Calculated properties

Ba3NS (No. 15)
functional: r2SCAN+rVV10 shifted to the HSE06 gap
refractive index at 589 nm (along b): 2.36
refractive index at 589 nm (at 24° from a): 2.39
refractive index at 589 nm (at 32° from c): 2.78

K2InVCl6 (P-1)
functional: r2SCAN+U+rVV10 shifted to the HSE06 gap
refractive index at 589 nm (at 10° from a): 1.56
refractive index at 589 nm (at 33° from c): 2.08
refractive index at 589 nm (nearly perpendicular to the ac plane): 2.31

CsKCoBr4 (No. 11)
functional: r2SCAN+U+rVV10 shifted to the HSE06 gap
refractive index at 589 nm (nearly perpendicular to the bc plane): 1.75
refractive index at 589 nm (nearly perpendicular to the ac plane): 1.76
refractive index at 589 nm (at 10° from c): 1.77

V2O3F (C2)
functional: r2SCAN+U shifted to the HSE06 gap
refractive index at 589 nm (along b): 3.09
refractive index at 589 nm (at 46° from c): 3.12
refractive index at 589 nm (at 25° from a): 3.55

PaMo5O16 (No. 3)
functional: r2SCAN+U shifted to the HSE06 gap
refractive index at 589 nm (along b): 2.51
refractive index at 589 nm (at 40° from c): 2.93
refractive index at 589 nm (at 39° from a): 3.84

ordered MgTe0.5Se0.5 (No. 160)
functional: r2SCAN+rVV10 shifted to the HSE06 gap
refractive index at 589 nm (across c): 2.31
refractive index at 589 nm (along c): 2.32

KBi2SbO6 (No. 146)
functional: r2SCAN shifted to the HSE06 gap
refractive index at 589 nm (across c): 2.30
refractive index at 589 nm (along c): 2.23

C12H12CuN10O2 (P21/c)
functional: r2SCAN+rVV10 shifted to the HSE06 gap
refractive index at 589 nm (at 33° from c): 1.47
refractive index at 589 nm (along b): 1.86
refractive index at 589 nm (at 23° from a): 1.92